formula, theory, result
AgInO2 (01-12)/GeS (100) heterointerface, r²SCAN+rVV10 with HSE06 band edges, VBO (AgInO2 − GeS) -1.23 eV; CBO (AgInO2 − GeS) -1.31 eV
Bi2Al4O9 (010)/GaAs (110) heterointerface, r²SCAN+rVV10 with HSE06 band edges, VBO (Bi2Al4O9 − GaAs) -2.59 eV; CBO (Bi2Al4O9 − GaAs) -0.0333 eV
ThSiO4 (100)/cubic ZrO2 (111) heterointerface, r²SCAN+rVV10 with HSE06 band edges, VBO (ThSiO4 − ZrO2) -0.18 eV; CBO (ThSiO4 − ZrO2) 1.63 eV
MoSe2 (0001)/AlSb (111)B heterointerface, r²SCAN+rVV10 with HSE06 band edges, VBO (MoSe2 − AlSb) 0.08 eV; CBO (MoSe2 − AlSb) -0.07 eV